Calculated properties

## NaNbO2 (P63/mmc)
r2SCAN meta-GGA results
avg. Bader vol. (Na): 7.3 Å^3
avg. Bader vol. (Nb): 11.6 Å^3
avg. Bader vol. (O): 12.3 Å^3

## Mg6RhIn (R-3m)
r2SCAN meta-GGA results
avg. Bader vol. (Mg): 7.7 Å^3
avg. Bader vol. (Rh): 58.3 Å^3
avg. Bader vol. (In): 50.1 Å^3

## Hf3Ni2Ir (Cmmm)
r2SCAN meta-GGA results
avg. Bader vol. (Hf): 13.6 Å^3
avg. Bader vol. (Ni): 17.3 Å^3
avg. Bader vol. (Ir): 22.8 Å^3

## CaIn2Ga2 (I4/mmm)
r2SCAN meta-GGA results
avg. Bader vol. (Ca): 16.4 Å^3
avg. Bader vol. (In): 26.5 Å^3
avg. Bader vol. (Ga): 24.6 Å^3